First-principles data

Rh3NiGa2 (P-3m1), +0.75% shear strain between [0001] and [11-20] by GGA-PBEsol → electronic DOS in a window of about ±0.2 eV centered on the Fermi energy 0.935 states/eV per atom, maximum atom-resolved spin moment 0.461 Bohr magnetons, strain energy E_s 0.153 meV/atom, τ_shear 0.504 GPa
Cs2Rb2P2O7 (C2/m) by r2SCAN shifted to the HSE06 gap → refractive index (589 nm, nearly ⊥ ab plane) 1.61, refractive index at 589 nm for light polarized along b 1.61, principal refractive index at 589 nm (8° from a) 1.62
Cd₄OF₆ (P4₂/nmc, #137), for T = 300 K by r²SCAN → third- to second-order force ratio F_3/F_2 in percent at classical thermal displacements 22, percentage share of four-phonon interactions in the scattering of heat-conducting phonons 10, percent of lattice heat conduction due to interband phonon tunneling 18
Zr₅Sn₃S (P6₃/mcm, #193), neutral S vacancy (V_S), relative to the pure elements, supercell of 36 atoms by GGA-PBEsol → formation energy 2.87 eV
ScNi6Ge6 (P6/mmm) by r²SCAN → bulk modulus K 158 GPa
I41/a BaAu2O4(112) on F-43m ZnS(110) by r2SCAN+rVV10 → shortest interfacial contact distance 1.90 angstrom
ScAgAu2 (Pmmn) by r²SCAN → V/N 18.0 Å3/atom
Li2C6H4O8S2·2H2O (P-1) by r2SCAN+rVV10 → elastic modulus c24 6.0 GPa, elastic modulus c25 -3.7 GPa, elastic modulus c26 -4.5 GPa, elastic modulus c34 -0.3 GPa, elastic modulus c35 -20.6 GPa, elastic modulus c36 -4.2 GPa